Computed values

## Dy2SiO4Se (Pbcm, #57)
r2SCAN meta-GGA results
remark: without LO-TO splitting
highest optical phonon frequency at Γ: 978 cm^-1